Computed values

Crystal & Space group & Functional & in-plane ρλ product [10⁻¹⁶ Ω m²] & ρ_0λ along c [10⁻¹⁶ Ω m²] & Polycrystalline Poisson's ratio ν (Hill average) & Polycrystalline longitudinal sound velocity [km s⁻¹] & Isotropic aggregate V_S [km s⁻¹] & Debye temperature (elastic) [K] \\
\hline
Zn2PdY3 & P-3m1, trigonal & GGA-PBEsol & 16.62 & 20.21 & 0.298 & 4.405 & 2.364 & 283.0 \\
SnHfSc2C & P4/mmm, tetragonal & GGA-PBEsol & 15.90 & 15.59 & 0.213 & 5.710 & 3.448 & 434.4 \\